DFT results

r2SCAN+rVV10 with HSE06 band edges gives a CaF2(111) [Fm-3m]/Sr2NBr(0001) [R-3m] heterostructure a valence band discontinuity ΔEv (positive if higher in the film) of -6.71 eV and a conduction band discontinuity ΔEc (positive if higher in the film) of -0.100 eV.
r2SCAN+rVV10 with HSE06 band edges gives a MoO3(100) [Pnma]/Ga2Te5(101) [I4/m] heterostructure a valence band discontinuity ΔEv (positive if higher in the film) of -3.19 eV and a conduction band discontinuity ΔEc (positive if higher in the film) of -1.49 eV.